DFT results

Calculations on NiIr (No. 166) with MACE-MPA-0 (machine-learned potential) yield a conventional cell volume (hexagonal axes, Z = 3) of 77.51 Å³. With DFT-PBEsol, we obtain for Y2Ni2Te (No. 187) a conventional cell volume of 107.3 Å³ and a number of formula units Z of 1. With DFT-r2SCAN, we obtain for Ni5InAs (No. 123) a conventional cell volume of 89.53 Å³ and a number of formula units Z of 1. With r2SCAN+D3, we obtain for rhombohedral chromium tribromide (remark: D3 may have made this false) a conventional cell volume (hexagonal axes, 24 atoms) of 637.4 Å³ and a volume per atom of 26.56 Å³. With DFT-r2SCAN, we obtain for double perovskite Ba2YbTaO6 a conventional cell volume of 592.4 Å³, a number of formula units Z of 4 and a volume per atom of 14.81 Å³. With DFT-r2SCAN, we obtain for NaLaAuSb (No. 216) a conventional cell volume of 429.2 Å³ and a number of atoms in the cell of 16. Calculations on Hf2SnS2Se4 (No. 156) with rVV10 yield a conventional cell volume of 226.4 Å³, a number of formula units Z of 1 and a volume per atom of 25.15 Å³. With DFT-r2SCAN, we obtain for Ti3TaZn2 (P-3m1) a conventional cell volume of 96.02 Å³ and a number of atoms in the cell of 6. With PET-OMAD-S (machine-learned potential), we obtain for Sr2SnH8 (C2/m) a conventional cell volume (Z = 2) of 312.9 Å³ and a volume per atom of 14.22 Å³. With AM05, we obtain for HgMg2Te3 (No. 44) a conventional cell volume of 419.3 Å³ and a number of formula units Z of 2. With DFT-PBE, we obtain for GeSi3O8 (Immm) a conventional cell volume of 203.0 Å³, a number of atoms in the cell of 24 and a volume per atom of 8.459 Å³. Calculations on VSeS (No. 216) with DFT-r2SCAN yield a conventional cell volume (48 atoms) of 940.8 Å³. With DFT-PBE, we obtain for TiO2-II (Pbcn) a conventional cell volume (Z = 4) of 126.0 Å³. With DFT-PBEsol, we obtain for KMgBO3 (P63/mmc) a conventional cell volume (12 atoms) of 131.7 Å³ and a volume per atom of 10.98 Å³. Calculations on Ag3CdIn (No. 11) with DFT-r2SCAN yield a conventional cell volume of 188.9 Å³ and a number of formula units Z of 2. With DFT-PBEsol, we obtain for BaAl2Si2 (No. 139) a conventional cell volume of 213.0 Å³, a number of formula units Z of 2 and a volume per atom of 21.30 Å³. With PET-MAD-S 1.6 (machine-learned potential), we obtain for yttrium disilicide (YSi2) (No. 191) a conventional cell volume of 57.56 Å³, a number of formula units Z of 1 and a volume per atom of 19.19 Å³. Calculations on Mn2Ni3Ge (No. 194) with DFT-r2SCAN yield a conventional cell volume of 150.2 Å³, a number of atoms in the cell of 12 and a volume per atom of 12.52 Å³. Calculations on MnGaAl (No. 38) with DFT-r2SCAN yield a conventional cell volume (12 atoms) of 195.2 Å³. With r2SCAN+rVV10, we obtain for Hg2SiTe4 (No. 82) a conventional cell volume of 448.7 Å³ and a number of atoms in the cell of 14. Calculations on MgMo2S7 (No. 113) with r2SCAN+rVV10 yield a conventional cell volume (Z = 2) of 572.2 Å³ and a volume per atom of 28.61 Å³. With PET-OMat-S (machine-learned potential), we obtain for Ag8In (I4/mmm) a conventional cell volume (Z = 2) of 329.6 Å³. Calculations on Ba6Sr8Ca (No. 148) with DFT-r2SCAN yield a conventional cell volume (hexagonal axes, 45 atoms) of 2688 Å³. Calculations on AgZn2InS4 (No. 121) with DFT-HSE06 yield a conventional cell volume of 355.5 Å³ and a number of formula units Z of 2. With DFT-HSE06, we obtain for PbSnCdSe3 (I4mm) a conventional cell volume of 323.7 Å³ and a number of formula units Z of 2. With BEEF-vdW, we obtain for inverse spinel magnesium indium sulfide (No. 74) a conventional cell volume of 645.4 Å³ and a number of atoms in the cell of 28. With DFT-PBEsol, we obtain for NbAu (No. 123) a conventional cell volume (Z = 1) of 34.04 Å³. With DFT-HSE06, we obtain for ordered SnS0.6Se0.4 (No. 166) a conventional cell volume (hexagonal axes, 30 atoms) of 766.4 Å³. Calculations on Ti2Bi (No. 63) with DFT-r2SCAN yield a conventional cell volume (Z = 4) of 235.6 Å³. Calculations on IrCu2Al3 (Fmm2) with DFT-r2SCAN yield a conventional cell volume of 328.6 Å³ and a number of atoms in the cell of 24. Calculations on Ni2InSn (No. 225) with MACE-MPA-0 (machine-learned potential) yield a conventional cell volume (Z = 4) of 253.6 Å³. With DFT-PBEsol, we obtain for Sr2CuZnO4 (No. 123) a conventional cell volume of 124.5 Å³ and a number of atoms in the cell of 8.